According to HSE12, Ag7P (space group No. 225) has a calculated bandgap energy of 0.00 eV.

At the BEEF-vdW level, Ni4CuAgIn6 (space group No. 10) shows a calculated bandgap energy of 0.00 eV.

At the HSE03 level, YBiIn2O6 (space group No. 187) (2:2 superlattice) shows a calculated bandgap energy of 2.02 eV.

According to HSE12s, Sr3TaN3 (space group Cmcm) has a calculated bandgap energy of 1.63 eV.

According to DFT-r2SCAN, Ba2Sr3Sn4 (space group No. 14) has a calculated bandgap energy of 0.00 eV.

According to DFT-HSE06, BaRh2Si2 (space group No. 139) has a calculated bandgap energy of 0.00 eV.

According to DFT-HSE06, CaCrO2I (space group No. 12) has a calculated bandgap energy of 3.49 eV.

According to DFT-HSE06, CaSbO3 (space group No. 146) has a calculated bandgap energy of 3.45 eV.

At the HSE06+D3 level, a 2D sheet of Ca2In2S5 (bilayer, parallel stacking, S over In) shows a calculated bandgap energy of 1.83 eV.

At the rev-vdW-DF2 level, Ni3GeSi2 (space group No. 11) shows a calculated bandgap energy of 0.00 eV.

According to DD-RSH-CAM, HfZrTiTeS5 (space group No. 1) has a calculated bandgap energy of 1.01 eV.

At the OFR2 level, CdAuSb (space group No. 186) shows a calculated bandgap energy of 0.00 eV.